1. orthorhombic MgPt8In2 in Immm: r2SCAN meta-GGA magnitude of the In quadrupole coupling constant 182 MHz, max. NQR freq. (In) 30.0 MHz
2. monoclinic Cu2Au2Ge in C2/m: r2SCAN meta-GGA electron occupation of the 4p subshell per germanium atom 3.2, DOS-weighted average of E − EF over occupied Ge 4p states -4.45 eV
3. tetragonal Sr2PtZn in P4/mmm: DFT-LDA (remark: doubtful) average Fermi velocity 5.196 10⁵ m/s
4. hexagonal ordered InBr1.5I1.5 in P-6, P = 3 GPa: MACE-MPA-0+D3(BJ) (machine-learned potential) cell volume per atom 30.0 Å3/atom